DFT results

| Crystal | Space group | Theory | Result |
|---|---|---|---|
| Cu2ZnSnS4 | Pm | PET-OMat-S+D3(BJ) (machine-learned potential) | cell volume V 156.7 Å³; number of atoms in the cell 8 |
| hexagonal Zr6CuP2 | P-62m, No. 189 | PET-MAD-S 1.6 (machine-learned potential) | unit-cell volume 170.3 Å³; number of formula units Z 1 |
| tetragonal TiInP2 | P4/mmm, No. 123 | LDA | conventional cell volume (Z = 1) 70.57 Å³ |
| MgCdSn2P4 | I-4 | r2SCAN | unit-cell volume (16 atoms) 403.4 Å³ |
| tetragonal MnV2O4 | I41/amd, No. 141 | r2SCAN | conventional cell volume 304.4 Å³; number of atoms in the cell 28 |
| tetragonal V5Se2 | I4/mmm, No. 139 | vdW-DF3-opt1 | unit cell volume 212.5 Å³; number of atoms in the cell 14; volume per atom 15.18 Å³ |
| Cr4CoRh | F-43m | HSE06 | unit cell volume (24 atoms) 276.4 Å³ |
| tetragonal Hf2Ni | I4/mcm, No. 140 | PET-OMat-S (machine-learned potential) | unit-cell volume 214.2 Å³; number of formula units Z 4 |
| Hf2TiVN4 | P4mm | CHGNet 0.3.0 (machine-learned potential) | unit cell volume (Z = 1) 84.78 Å³ |
| MgGa | C2/m | vdW-DF-cx | cell volume (Z = 4) 157.3 Å³; volume per atom 19.66 Å³ |
| tetragonal Zr4FePd | P4/mmm, No. 123 | SevenNet-l3i5 (machine-learned potential) | volume of the unit cell (Z = 1) 116.2 Å³ |
| triclinic Ca2CrN3 | P-1, No. 2 | PET-OMat-S (machine-learned potential) | volume of the unit cell 165.5 Å³; number of formula units Z 2 |